formula	space group	functional	result
orthorhombic Ag2HgSnS2Se2	Fmm2	HSE12s	volume of the unit cell 850.4 Å³; number of formula units Z 4
Zn4GaAl5Se12	P1	r2SCAN+rVV10	volume of the unit cell 539.4 Å³; number of formula units Z 1
rhombohedral ScAsO3	R-3	r2SCAN	volume of the unit cell (hexagonal axes) 458.1 Å³; number of formula units Z 6; volume per atom 15.27 Å³
WCoSi4	P4/mmm	PBEsol	volume of the unit cell 83.36 Å³; number of formula units Z 1; volume per atom 13.89 Å³